Calculated properties

| Compound | Space group | Method | Remark | Total spin moment [μB per formula unit] |
|---|---|---|---|---|
| α-quartz-type BeF2 | - | r2SCAN meta-GGA | - | 0.00 |
| tetragonal intermetallic CoPd4Ni2Au | P4mm, #99 | DFT (PBEsol) | another spin order may be lower | 4.69 |